Computed values

* ZnAlAsSe (No. 25): r²SCAN+rVV10 crystal density 4.52 g cm⁻³, E_compound − E_competing phases 40 meV atom⁻¹, cohesive energy of the solid 3.48 eV per atom
* ordered Ba₀.₅Sr₀.₅RhCoAs₂ (No. 21): PET-OMat-S (machine-learned potential) G_VRH 27.47 GPa, E_Hill 72.77 GPa, maximum zone-centre phonon frequency ω_max of the modelled cell 258.6 1/cm, enthalpy of mixing ΔH_mix from the I4̄m2 end members SrRhCoAs₂ and BaRhCoAs₂ 6.680 meV atom⁻¹, ν_VRH 0.325, longitudinal sound velocity v_l (polycrystalline) 3.900 km s⁻¹
* Rh₂TeO₆ (No. 136): r2SCAN Rh-site V_zz 5.73 ×10²¹ V/m², EFG asymmetry parameter η at the Rh site 0.56, Te-site V_zz 5.11 ×10²¹ V/m², EFG asymmetry parameter η at the Te site 0.32
* ZnCoGeO4 (P4122): r²SCAN+U shifted to the HSE06 gap refractive index extrapolated to infinite wavelength 1.93, ε_inf 3.73, n(589 nm) 1.97, optical anisotropy Δn in the long-wavelength limit 0.001, birefringence Δn at 589 nm 0.001, Abbe number 36